Simulation summary

Cu5AuZn2 [Pbam, #55]
functional: r²SCAN
optical dielectric constant (real part, 633 nm): -13
imaginary part of the dielectric function at 633 nm: 4.8

LiO2 [Immm, #71]
functional: r²SCAN
optical dielectric constant (real part, 633 nm): -2.5
imaginary part of the dielectric function at 633 nm: 2.1

Ag5ZnAl6 [Cmmm, #65]
functional: r²SCAN
optical dielectric constant (real part, 633 nm): -23
imaginary part of the dielectric function at 633 nm: 11

Ti2Nb8Rh [C2/m, #12]
functional: r²SCAN
optical dielectric constant (real part, 633 nm): -10
imaginary part of the dielectric function at 633 nm: 22

Fe2MnSb [Fm-3m, #225]
functional: r²SCAN
optical dielectric constant (real part, 633 nm): 4.1
imaginary part of the dielectric function at 633 nm: 20

BaPtAs [P2_13, #198]
functional: r2SCAN+rVV10
optical dielectric constant (real part, 633 nm): 8.4
imaginary part of the dielectric function at 633 nm: 12

LaNiPtSn2 [P21/m]
functional: r²SCAN
optical dielectric constant (real part, 633 nm): -2.0
imaginary part of the dielectric function at 633 nm: 14

CaY3In4 [R-3m, #166]
functional: r²SCAN
optical dielectric constant (real part, 633 nm): -0.30
imaginary part of the dielectric function at 633 nm: 26